Simulation summary

Cu5ZnGe (C2/c) | r2SCAN | V_zz(Zn) 6.90 ×10²¹ V/m² | electric field gradient asymmetry η at the zinc nucleus 0.07 | magnitude of e²qQ/h at the Zn site 20.4 MHz | highest nuclear quadrupole resonance frequency of zinc 6.10 MHz | V_zz(Ge) 11.9 ×10²¹ V/m² | electric field gradient asymmetry η at the germanium nucleus 0.53
ScHfMn4 (F-43m) | r2SCAN | V_zz(Sc) -0.80 ×10²¹ V/m² | electric field gradient asymmetry η at the scandium nucleus 0.00 | magnitude of e²qQ/h at the Sc site 4.24 MHz | highest nuclear quadrupole resonance frequency of scandium 0.908 MHz | V_zz(Hf) -5.88 ×10²¹ V/m² | electric field gradient asymmetry η at the hafnium nucleus 0.00